* NbNaS2 (P6_3/mmc): PBEsol, with HSE06's band energies acoustic phonon contribution to electron resistivity (to the nearest 5%) 10 %, momentum relaxation time τm of electrons 45 fs, μe (best axis, full e–ph matrix elements) 160 cm²/(V s), magnitude of the Seebeck coefficient at an electron concentration of 10¹⁸ cm⁻³ in that model 530 μV/K, conduction-band density-of-states mass from the HSE06 band structure 1.99 m_0, μn in the basal plane of a hexagonal, trigonal or tetragonal structure 120 cm²/(V s)